Simulation summary

Q: What does r²SCAN give for cubic Mo2NbTa (Fm-3m)?
A: The bulk elastic modulus is 233 GPa.

Task: estimate the PET-OMat-S (machine-learned potential) result for HfZrO4 (P-4m2) (at 4 GPa).
Answer: lowest optical phonon frequency at Γ (imaginary shown as negative) 94.66 cm⁻¹

Task: estimate the r2SCAN+rVV10 result for Ba4Mo9S22 (P-1).
Answer: bulk elastic modulus 51 GPa

Task: estimate the GGA-PBEsol result for Ta (Im-3m) (+2% biaxial strain in the (001) plane).
Answer: bulk resistivity at room temperature 13.9 μΩ·cm
When unstrained Ta (Im-3m) is measured, the resistivity is 13.5 μΩ cm (298 K).

Q: What does r2SCAN+rVV10 give for monoclinic Cl2NbSe2 (C2/m)?
A: The ΔHf is -1.17 eV atom⁻¹.

Task: estimate the r2SCAN+U fit to orders result for double perovskite lanthanum nickel manganite (P2_1/c) (transition: Curie).
Answer: TC^MFA (total-energy mapping) 383 K, θCW (fit to energies of magnetic configurations) 350 K and magnon band width W_mag (fit to spin configurations) 169 meV
When La2NiMnO6 (double perovskite) is measured, the Curie-Weiss temperature is 274 K (ceramic, Curie-Weiss fit).

Task: estimate the r²SCAN result for hexagonal Be2O3Ra (P-62m).
Answer: ΔHf -2.87 eV atom⁻¹

Q: What does GGA-PBEsol give for rhombohedral AlBN2 (R3m) (+0.8% (0001) biaxial strain)?
A: The elastic stiffness coefficient c33 is 653.2 GPa, the elastic stiffness coefficient c44 is 122.2 GPa, the strain energy Es is 1.807 meV per atom, the average of the two in-plane principal stresses (tension taken as positive) is 4.456 GPa, the Poisson's ratio (Voigt–Reuss–Hill average) is 0.264 and the polycrystalline longitudinal sound velocity is 11.29 km/s.

Task: estimate the PBEsol+DMFT at 600 K with a fixed double counting, paramagnetic result for tetragonal BaMnP2Ru (P4/mmm) (double counting: fixed, kelvin: 600).
Answer: calculated paramagnetic-phase band gap from dynamical mean-field theory 0.0 eV, largest screened local moment along one axis from paramagnetic DMFT 3.4 Bohr magnetons and maximum DMFT instantaneous local moment √⟨m_z²⟩ 3.63 Bohr magnetons

Q: What does r2SCAN, of the electrons alone, at long wavelengths give for zircon-type ZrSiO4?
A: The refractive index n is 1.968 and the birefringence δ is 0.052.
Experimentally, ZrSiO4 (I41/amd) has a refractive index of 1.923 (zircon, at 589.3 nm, 293 K) and a size of the birefringence of 0.059 (zircon, at 589 nm, high type).

Q: What does r²SCAN give for hcp osmium (external pressure of 4.5 GPa)?
A: The average DOS within approximately ±0.2 eV of the Fermi level is 0.547 states/eV per atom, the average Fermi velocity is 8.311 10⁵ m/s, the directionally averaged bare plasma frequency is 8.706 eV, the intraband plasma energy for polarisation parallel to the basal plane is 8.176 eV, the unscreened plasma frequency along c is 9.679 eV and the orientationally averaged ρλ figure of merit is 5.540 10⁻¹⁶ Ω m².

Task: estimate the WC result for AlB2-type magnesium diboride (external pressure of 20 GPa) (remark: doubtful; without LO-TO splitting).
Answer: ω_max(Γ) 748 cm⁻¹

Q: What does r2SCAN+rVV10 give for Nd3ZrSb5 (P63/mcm)?
A: The volume is 27.3 Å³ per atom.

Q: What does r2SCAN+U+rVV10 give for monoclinic Cl5I2SiW (P2_1/m)?
A: The magnetic energy difference ΔE = E_other − EFM (lowest-energy other order) is -165 meV per magnetic atom.

Task: estimate the GGA-PBEsol result for AuCu3-type LaTl3.
Answer: bulk elastic modulus 55 GPa

Q: What does r²SCAN give for KNa3Mg4(BO3)4 (R3)?
A: The static relative permittivity is 6.3.

Task: estimate the HSE06+D3 result for monoclinic Bi4Cl7O4Tl (Cc).
Answer: theoretical density 6.89 g cm⁻³

Q: What does PET-MAD-S 1.6 (machine-learned potential) give for B2AsSb (R3m) (+4.5% biaxial strain in the (11-20) plane, other dimensions held)?
A: The strain energy Es is 54.35 meV per atom and the average of the two in-plane principal stresses (tension taken as positive) is 10.97 GPa.

Task: estimate the r2SCAN+rVV10 result for Na2ZnSnS4 (I-42m).
Answer: thermal pressure coefficient at 300 K (r2SCAN) 3.01 MPa/K and adiabatic temperature rise per unit pressure at 300 K from dispersion-corrected r2SCAN 14.0 K/GPa

Task: estimate the r²SCAN result for orthorhombic CsCuSe3Th (Cmcm).
Answer: theoretical density 5.92 g cm⁻³, decomposition energy (negative if stable) -93 meV per atom and E_coh 4.59 eV atom⁻¹

Q: What does r2SCAN+rVV10 give for trigonal Cs2I6Tc (P-3m1)?
A: The volume is 41.1 Å³ per atom.

Task: estimate the r²SCAN result for orthorhombic KPt3Si (Cmcm).
Answer: theoretical density 8.65 g cm⁻³, E_coh 4.82 eV atom⁻¹ and density of states at the Fermi energy 0.33 per eV per atom

Task: estimate the r²SCAN result for LiIrB (P63/mmc).
Answer: magnetic moment per atom 0.00 μB per atom

Task: estimate the PET-MAD-S 1.6 (machine-learned potential) result for AlB2N2P (I-4m2).
Answer: elastic stiffness coefficient c44 189.8 GPa, Poisson's ratio (Voigt–Reuss–Hill average) 0.192, hardness (Vickers, empirical estimate) 24.20 GPa, polycrystalline longitudinal sound velocity 11.52 km/s, shear sound speed (polycrystalline) 7.108 km/s and θD from the mean sound velocity 1107 K

Q: What does GGA-PBEsol give for a neutral zinc vacancy (site 2 of 6) in trigonal S2SeZn3 (P3m1) (supercell size: 36 atoms) (remark: doubtful: the moment doesn't fit the electron count, so bands are partly filled on this k-mesh)?
A: The net spin magnetic moment per cell is 0.623 Bohr magnetons and the largest atomic spin magnetic moment is 0.058 Bohr magnetons.

Task: estimate the r2SCAN+rVV10 result for rhombohedral Mo3Se3Te (R-3).
Answer: volume 22.1 Å³ per atom

Q: What does r²SCAN give for trigonal MoNTi (P3m1)?
A: The bulk resistivity at room temperature is 19.7 μΩ·cm.

Task: estimate the GGA-PBE result for cubic Ag3V (Pm-3m).
Answer: volume 17.6 Å³ per atom

Task: estimate the r2SCAN+rVV10 result for orthorhombic BrClGe (Pnma).
Answer: volume 27.1 Å³ per atom

Task: estimate the r²SCAN result for tetragonal BCeNRu (P4/nmm).
Answer: maximum magnetic moment on an individual atom 0.69 Bohr magnetons, spontaneous magnetization 0.18 T and absolute DOS spin polarization at EF 53 %

Task: estimate the r2SCAN+rVV10 result for Ca3TlN (P63/mmc).
Answer: ΔHf -0.77 eV atom⁻¹

Task: estimate the GGA-PBE result for a neutral As vacancy in GaAlNAs (R3m) (28-atom cell).
Answer: average outward relaxation of the first-neighbor shell around the defect -0.199 angstrom and maximum host-atom displacement 0.475 angstrom